Calculated properties

crystal & symmetry & functional & remark & result \\
\hline
Ba2Gd2Si4O13 & C2/c & r2SCAN & - & upper limit of the phonon spectrum 1085 cm⁻¹; maximum ω$_{LO}$(Γ) 1085 cm⁻¹; average phonon wavenumber 432 cm⁻¹; T$_D$ derived from the average phonon frequency 828 K; maximum phonon gap width Δω$_{max}$ 108 cm⁻¹; zero-point energy (ZPE) 80.3 meV per atom \\
SrCaZnSbAs & Cmc21 & r2SCAN+rVV10 & - & upper limit of the phonon spectrum 255 cm⁻¹; average phonon wavenumber 134 cm⁻¹; T$_D$ derived from the average phonon frequency 257 K; maximum phonon gap width Δω$_{max}$ 0 cm⁻¹; zero-point energy (ZPE) 24.9 meV per atom; gravimetric heat capacity at constant volume (298 K) 0.308 J/(g K) \\
β-AuSe & C2/m & r2SCAN+rVV10 & may be too low, without LO-TO splitting & upper limit of the phonon spectrum 237 cm⁻¹ \\
O$_9$P$_2$VZn$_2$ & I4cm, #108 & r2SCAN+U & - & upper limit of the phonon spectrum 1291 cm⁻¹; maximum ω$_{LO}$(Γ) 1286 cm⁻¹; average phonon wavenumber 466 cm⁻¹; T$_D$ derived from the average phonon frequency 894 K; maximum phonon gap width Δω$_{max}$ 247 cm⁻¹; zero-point energy (ZPE) 86.6 meV per atom \\
CrF$_6$MnSb & C2/c, #15 & r2SCAN+U & - & upper limit of the phonon spectrum 537 cm⁻¹; maximum ω$_{LO}$(Γ) 537 cm⁻¹ \\
AgAuSe$_4$ & P2/c, #13 & r2SCAN & may be too low, without LO-TO splitting & upper limit of the phonon spectrum 250 cm⁻¹ \\
Ba$_2$CrMoO$_6$ & I4/mmm, #139 & r2SCAN+U & - & upper limit of the phonon spectrum 762 cm⁻¹; average phonon wavenumber 320 cm⁻¹; T$_D$ derived from the average phonon frequency 614 K; maximum phonon gap width Δω$_{max}$ 74 cm⁻¹; zero-point energy (ZPE) 59.5 meV per atom; gravimetric heat capacity at constant volume (298 K) 0.387 J/(g K) \\
CaFe$_2$P$_2$ & I4/mmm, #139 & r2SCAN & may be too low, without LO-TO splitting & upper limit of the phonon spectrum 381 cm⁻¹ \\
CrO$_6$Sc$_2$V & R3, #146 & r2SCAN+U & - & upper limit of the phonon spectrum 698 cm⁻¹; maximum ω$_{LO}$(Γ) 692 cm⁻¹; average phonon wavenumber 383 cm⁻¹; T$_D$ derived from the average phonon frequency 734 K; maximum phonon gap width Δω$_{max}$ 19 cm⁻¹; zero-point energy (ZPE) 71.2 meV per atom \\
AgAlCd$_2$S$_4$ & I-42m, #121 & r2SCAN & - & upper limit of the phonon spectrum 459 cm⁻¹; maximum ω$_{LO}$(Γ) 459 cm⁻¹; average phonon wavenumber 201 cm⁻¹; T$_D$ derived from the average phonon frequency 386 K; maximum phonon gap width Δω$_{max}$ 61 cm⁻¹; zero-point energy (ZPE) 37.4 meV per atom \\
La$_2$MgO$_6$Zr & P2$_1$/c, #14 & r2SCAN & - & upper limit of the phonon spectrum 680 cm⁻¹; average phonon wavenumber 312 cm⁻¹; T$_D$ derived from the average phonon frequency 598 K; maximum phonon gap width Δω$_{max}$ 39 cm⁻¹; zero-point energy (ZPE) 57.9 meV per atom; gravimetric heat capacity at constant volume (298 K) 0.413 J/(g K) \\
BaBiFMn & P4/nmm, #129 & r2SCAN+rVV10 & - & upper limit of the phonon spectrum 316 cm⁻¹; maximum ω$_{LO}$(Γ) 312 cm⁻¹; average phonon wavenumber 135 cm⁻¹; T$_D$ derived from the average phonon frequency 258 K; maximum phonon gap width Δω$_{max}$ 0 cm⁻¹; zero-point energy (ZPE) 25.0 meV per atom \\